First-principles data

| crystal | space group | method | result |
|---|---|---|---|
| MgZnO2 | #160 | PBEsol | cell volume V (hexagonal axes, 12 atoms) 141.8 Å³; volume per atom 11.82 Å³ |
| Co3Cu | #139 | PBEsol | cell volume V (8 atoms) 85.01 Å³ |